DFT results

- TlSnNb₂S₄ (P3̄m1, trigonal): r2SCAN+rVV10 cell volume V (Z = 2) 330.7 Å³
- MgNiPd₂ (P4/mmm, tetragonal): MS1 volume of the unit cell (4 atoms) 55.08 Å³, volume per atom 13.77 Å³
- Cu₂CoScO₅ (P1̄, triclinic): r2SCAN+U volume of the conventional unit cell 197.8 Å³, number of formula units Z 2
- Na₂SrAsF (P4/mmm, tetragonal): LDA unit cell volume (5 atoms) 99.76 Å³
- SrLiAs (P63/mmc): GGA-PBEsol volume of the conventional unit cell 138.7 Å³, number of formula units Z 2, volume per atom 23.12 Å³
- Zr₂Ni₁₂Si₇ (P3̄, trigonal): r2SCAN+rVV10 volume of the unit cell 254.7 Å³, number of formula units Z 1
- Zr2CuAl3 (R-3m): r²SCAN cell volume V (hexagonal axes) 304.4 Å³, number of atoms in the cell 18
- Zr₃Cu₄Si₄ (Immm, orthorhombic): r²SCAN unit cell volume (Z = 2) 326.5 Å³